1. NaEu(CO3)2 in Pmc21: r2SCAN (remark: has imaginary modes) largest imaginary phonon frequency -39 cm^-1
2. Y4(Te4O10)(SO4)4 in P-1: r2SCAN elastic stiffness constant C44 13.8 GPa, elastic stiffness constant C55 20.0 GPa, elastic stiffness constant C66 32.5 GPa, elastic stiffness constant C14 -4.4 GPa, elastic stiffness constant C15 -1.2 GPa, elastic stiffness constant C16 13.6 GPa
3. ZrRhIrPt in Pmmm: r2SCAN bare intraband plasma frequency ħω_p 5.59 eV, unscreened plasma energy (minimum over polarisation directions) 5.40 eV, energy of the lowest plasmon mode 13.08 eV, solar absorptivity of the opaque material 42 %, fraction of daylight transmitted by a 10-nm-thick film 20 %, width of the hyperbolic region 0.00 eV
4. ordered Al1.5Ga0.5O3 in Cm: PET-OMAD-S (machine-learned potential) transverse acoustic velocity vT in polycrystalline form 4.768 km/s, elastic Debye temperature θD 739.6 K